## MgHgSeS in R3m
self-consistent phonons (a learned potential corrected by r2SCAN+rVV10, on DFT's structure as the potential relaxed it when warm) results
vibrational entropy at 300 K by SCPH in a potential corrected to r2SCAN: 151.2 J/(mol K)
vibrational free energy at 300 K from SCPH with an r2SCAN-corrected potential: -35.6 meV atom⁻¹
mean atomic volume at 300 K by SCPH with an r²SCAN-corrected machine-learned force field: 25.77 Å3/atom
σ^A (300 K, SCPH, r²SCAN+rVV10-corrected ML potential): 0.32

## Sc5Sb4S in I4/mmm, temperature: 300
self-consistent phonons (a learned potential corrected by r2SCAN, on DFT's structure as the potential relaxed it when warm) results
vibrational entropy at 300 K by SCPH in a potential corrected to r2SCAN: 352 J/(mol K)
onset temperature of phonon stability (SCPH, ML potential corrected to r²SCAN): 0.0 K
degree of anharmonicity σ at 300 K from SCPH with a machine-learned potential corrected to r2SCAN, neglecting zero-point vibrations: 0.24

## Zr19TiSnSb12N3 in P312, temperature: 300
self-consistent phonons (a learned potential corrected by r2SCAN, on DFT's structure as the potential relaxed it when warm) results
vibrational entropy at 300 K by SCPH in a potential corrected to r2SCAN: 1217 J/(mol K)
degree of anharmonicity σ at 300 K from SCPH with a machine-learned potential corrected to r2SCAN, neglecting zero-point vibrations: 0.19

## Rh7Y4As6 in Im-3m, temperature: 300
self-consistent phonons (a learned potential corrected by r2SCAN, on DFT's structure as the potential relaxed it when warm) results
vibrational entropy at 300 K by SCPH in a potential corrected to r2SCAN: 585 J/(mol K)
onset temperature of phonon stability (SCPH, ML potential corrected to r²SCAN): 0.0 K
degree of anharmonicity σ at 300 K from SCPH with a machine-learned potential corrected to r2SCAN, neglecting zero-point vibrations: 0.20

## In4Rh2Ho3 in P-6, temperature: 300
self-consistent phonons (a learned potential corrected by r2SCAN+rVV10, on DFT's structure as the potential relaxed it when warm) results
vibrational entropy at 300 K by SCPH in a potential corrected to r2SCAN: 381.6 J/(mol K)
onset temperature of phonon stability (SCPH, ML potential corrected to r²SCAN): 0.0 K
degree of anharmonicity σ at 300 K from SCPH with a machine-learned potential corrected to r2SCAN, neglecting zero-point vibrations: 0.21

## CdMg2SeS2 in Cmc21
self-consistent phonons (a learned potential corrected by r2SCAN+rVV10, on DFT's structure as the potential relaxed it when warm) results
vibrational entropy at 300 K by SCPH in a potential corrected to r2SCAN: 185.4 J/(mol K)
vibrational free energy at 300 K from SCPH with an r2SCAN-corrected potential: -11.1 meV atom⁻¹
mean atomic volume at 300 K by SCPH with an r²SCAN-corrected machine-learned force field: 24.53 Å3/atom
σ^A (300 K, SCPH, r²SCAN+rVV10-corrected ML potential): 0.242

## RuZr3O in Cmcm, temperature: 300
self-consistent phonons (a learned potential corrected by r2SCAN, on DFT's structure as the potential relaxed it when warm) results
vibrational entropy at 300 K by SCPH in a potential corrected to r2SCAN: 150.0 J/(mol K)
degree of anharmonicity σ at 300 K from SCPH with a machine-learned potential corrected to r2SCAN, neglecting zero-point vibrations: 0.22

## In8AuCa2 in P4/mmm, temperature: 300
self-consistent phonons (a learned potential corrected by r2SCAN, on DFT's structure as the potential relaxed it when warm) results
vibrational entropy at 300 K by SCPH in a potential corrected to r2SCAN: 521 J/(mol K)
degree of anharmonicity σ at 300 K from SCPH with a machine-learned potential corrected to r2SCAN, neglecting zero-point vibrations: 0.31

## TcReTl2S4 in R-3, temperature: 300
self-consistent phonons (a learned potential corrected by r2SCAN+rVV10, on DFT's structure as the potential relaxed it when warm) results
vibrational entropy at 300 K by SCPH in a potential corrected to r2SCAN: 278.4 J/(mol K)
degree of anharmonicity σ at 300 K from SCPH with a machine-learned potential corrected to r2SCAN, neglecting zero-point vibrations: 0.18

## Mo7SiS16 in Cm, temperature: 300
self-consistent phonons (a learned potential corrected by r2SCAN+D4, on DFT's structure as the potential relaxed it when warm) results
vibrational entropy at 300 K by SCPH in a potential corrected to r2SCAN: 521 J/(mol K)
onset temperature of phonon stability (SCPH, ML potential corrected to r²SCAN): 0.0 K
degree of anharmonicity σ at 300 K from SCPH with a machine-learned potential corrected to r2SCAN, neglecting zero-point vibrations: 0.15

## TaTi5C6 in C2/m, temperature: 300
self-consistent phonons (a learned potential corrected by r2SCAN, on DFT's structure as the potential relaxed it when warm) results
vibrational entropy at 300 K by SCPH in a potential corrected to r2SCAN: 164 J/(mol K)
onset temperature of phonon stability (SCPH, ML potential corrected to r²SCAN): 0.0 K
degree of anharmonicity σ at 300 K from SCPH with a machine-learned potential corrected to r2SCAN, neglecting zero-point vibrations: 0.12

## GaAgSeS in Cc
self-consistent phonons (a learned potential corrected by r2SCAN, on DFT's structure as the potential relaxed it when warm) results
vibrational entropy at 300 K by SCPH in a potential corrected to r2SCAN: 149.6 J/(mol K)
vibrational free energy at 300 K from SCPH with an r2SCAN-corrected potential: -33.8 meV atom⁻¹
mean atomic volume at 300 K by SCPH with an r²SCAN-corrected machine-learned force field: 23.28 Å3/atom
SCPH anharmonicity parameter σ at T = 300 K with an interatomic potential corrected to the r2SCAN level: 0.277

## epsilon-TiO, temperature: 300
self-consistent phonons (a learned potential corrected by r2SCAN, on DFT's structure as the potential relaxed it when warm) results
vibrational entropy at 300 K by SCPH in a potential corrected to r2SCAN: 29.0 J/(mol K)
onset temperature of phonon stability (SCPH, ML potential corrected to r²SCAN): 0.0 K
degree of anharmonicity σ at 300 K from SCPH with a machine-learned potential corrected to r2SCAN, neglecting zero-point vibrations: 0.15
expt.: TiO (phase not stated): standard entropy = 8.31 cal/(mol K) (298 K, low-temperature calorimetry)